First-principles data

Compound	Theory	Remark	Electron barrier [eV]	Hole barrier [eV]
film of ruthenium on InGaAs₂ (110)	r2SCAN with HSE06 band edges	this method failed a lab check: a barrier's change between two contacts on one III–V crystal; this method failed a lab check: a barrier's change between two nitrides or other such compounds on Si or Ge	-0.437	0.956